orthorhombic Al2Ag (space group Pmmn)
functional: r²SCAN
atomic volume: 16.3 Å^3/atom

L11 NiCu (space group R-3m)
functional: r²SCAN
free-carrier plasma energy without interband screening: 5.71 eV
smallest principal Drude plasma energy ħω_p: 5.39 eV
plasmonic FOM (−Re ε/Im ε) at 633 nm: 0.53
solar absorptance at zero transmittance: 32 %
visible light transmission (VLT) through a 10 nm film: 24 %
width of the hyperbolic region: 0.00 eV

monoclinic VMnP2O7 (space group C2), absolute temperature 300 K
functional: r2SCAN+U
cubic anharmonicity of the forces at classical thermal amplitudes as a percentage of the harmonic term: 14
wave-like tunneling share of κL in percent: 17

Ca2RuO4 (space group Pbca), at 300 K
functional: r²SCAN
cubic anharmonicity of the forces at classical thermal amplitudes as a percentage of the harmonic term: 17
four-phonon scattering as a percentage of all scattering of heat-carrying phonons: 4
wave-like tunneling share of κL in percent: 8

tetragonal Ga6AgBa (space group P4/mmm)
functional: GGA-PBEsol
calculated electronic band gap: 0.00 eV

cubic V2SiO4 (space group Fd-3m)
functional: r2SCAN+U
remark: without scattering by spins
κL along a at 300 K (BTE, r2SCAN+U): 39.59 W/m·K
b-axis lattice thermal conductivity κl at T = 300 K from Boltzmann transport theory at the r²SCAN+U level: 39.59 W/m·K
c-axis lattice thermal conductivity at 300 K from the Boltzmann transport equation with r2SCAN+U: 39.59 W/m·K
largest eigenvalue of κ_lat (r2SCAN+U, phonon BTE, T = 300 K): 39.59 W/m·K
directionally averaged isotopically pure lattice thermal conductivity κ_lat at 300 K from the Boltzmann transport equation with r²SCAN+U: 39.70 W/m·K

monoclinic VTaAm2O6 (space group P2_1/c)
functional: HSE
maximum absolute site-projected moment within Am spheres: 5.82 Bohr magnetons
maximum absolute site-projected moment within V spheres: 2.15 Bohr magnetons

monoclinic InMnCuSe3 (space group Cm)
functional: r2SCAN+rVV10
centroid of the Cu-projected phonon DOS: 116 cm⁻¹
centroid of the Mn-projected phonon DOS: 162 cm⁻¹
centroid of the In-projected phonon DOS: 122 cm⁻¹
centroid of the Se-projected phonon DOS: 152 cm⁻¹

tetragonal TaAs (space group I4_1md)
functional: r²SCAN
atomic volume: 17.3 Å^3/atom

monoclinic VSrCsSe4 (space group P2_1/m)
functional: r2SCAN+rVV10
energy above the convex hull: 0.0 meV atom⁻¹
cohesive energy of the solid: 4.08 eV per atom
mass per unit volume: 4.42 g/cm3

orthorhombic Ni2BaSi (space group Pmmn), dilute As dopant
functional: r²SCAN
remark: it replaces Si; with a chemical potential of -1.82 eV for the replaced atom
solution energy referenced to the solute's elemental chemical potential: -1.99 eV

monoclinic K2TeBr6
functional: r2SCAN+rVV10
pressure derivative of the band gap: -117 meV/GPa
calculated band gap volume deformation potential: 1.75 eV
calculated hydrostatic deformation potential of the lowest direct gap (dE/d ln V): 0.72 eV
bulk modulus −V(∂P/∂V): 14.9 GPa

tetragonal RhZr4Si (space group I422)
functional: r²SCAN
elastic constant C11: 200 GPa
elastic constant C12: 102 GPa
elastic constant C13: 109 GPa
elastic constant C33: 159 GPa
elastic constant C44: 45.6 GPa
elastic constant C66: 21.9 GPa

rock-salt KCl (space group Fm-3m)
functional: GGA-PBEsol
C44: 6.46 GPa
isotropic Poisson ratio (VRH): 0.271
polycrystalline P-wave velocity: 3.958 km/s
shear sound speed (polycrystalline): 2.219 km/s
elastic Debye temperature θD: 235.6 K
experiment: C44 6.27 GPa (sylvite, single crystal, 298 K), Poisson's ratio 0.28 (298 K, adiabatic, Hill average of single-crystal elastic constants, ultrasonic), longitudinal speed of sound 3.928 km/s (rock salt, single crystal, 297 K, Hill average of single-crystal elastic constants, resonance), transverse speed of sound 2.18 km/s (sylvite, isotropic polycrystalline average), Debye temperature 230 K (approximate)

tetragonal MoGaO4 (space group I4_1md), absolute temperature 300 K
functional: r2SCAN+U
lattice thermal conductivity along the a axis: 12 W/m·K
b-direction phonon thermal conductivity kph: 12 W/m·K
LTC along the c-axis: 12 W/m·K

triclinic AsTeS2 (space group P1), n-type carriers
functional: HSE06+SOC
S at carrier concentration 1e+18 cm⁻³ and T = 300 K: -507 μV K⁻¹
S at carrier concentration 1e+19 cm⁻³ and T = 300 K: -311 μV K⁻¹
S at carrier concentration 1e+20 cm⁻³ and T = 300 K: -129 μV K⁻¹
S at carrier concentration 1e+21 cm⁻³ and T = 300 K: -24 μV K⁻¹

hexagonal GaVNbC (space group P6_3mc)
functional: r²SCAN
electric field gradient (EFG) Vzz at niobium nuclei: 4.99 ×10²¹ V/m²
EFG asymmetry parameter η at the Nb site: 0.00
absolute value of the nuclear quadrupole coupling constant of niobium: 38.6 MHz
highest ν_NQR(Nb): 6.43 MHz
electric field gradient (EFG) Vzz at vanadium nuclei: 0.35 ×10²¹ V/m²
EFG asymmetry parameter η at the V site: 0.00

a-Al0.57Si0.36Mg0.07O1.645
functional: r2SCAN+rVV10
remark: a learned potential made the glass
high-frequency dielectric constant: 2.56
static dielectric constant κ: 6.93

orthorhombic PbCaRbF7 (space group Cmcm)
functional: r²SCAN
⟨q_Bader⟩(Rb): 0.93 e
⟨q_Bader⟩(Ca): 1.70 e
⟨q_Bader⟩(Pb): 2.53 e
⟨q_Bader⟩(F): -0.74 e

monoclinic InFeNa2O4 (space group P2/m)
functional: r2SCAN+U
E_f: -1.85 eV per atom

cubic GaVNi2 (space group Fm-3m)
functional: r2SCAN0
spin magnetic moment of Ni: 1.08 Bohr magnetons
spin magnetic moment of V: 1.94 Bohr magnetons

orthorhombic MnMgBaS3 (space group Cmcm)
functional: r²SCAN
Ba 5p orbital occupancy per atom: 6.0
barium 5p band centre (filled states only, valence band top at zero): -12.61 eV
Mn 3d orbital occupancy per atom: 5.4
manganese 3d band centre (filled states only, valence band top at zero): -2.36 eV
S 3p orbital occupancy per atom: 5.3
sulfur 3p band centre (filled states only, valence band top at zero): -2.42 eV

monoclinic CdZn3Sr2O6 (space group C2)
functional: GGA-PBEsol
remark: doubtful
average high-frequency dielectric constant: 4.894
polarization-averaged long-wavelength refractive index: 2.212

monoclinic Bi2Sr6AsS (space group P2_1/c)
functional: HSE
calculated electronic band gap: 0.00 eV